Calculated properties

compound, space group, functional, cell volume V [Å³], number of formula units Z
CsRbThPbS4, P2/m, mBEEF, 252.9, 1